Simulation summary

Task: estimate the DFT (LDA) result for Ca2Ni3CuSiGe in P3m1.
Answer: volume of the unit cell (Z = 1) 132.1 Å³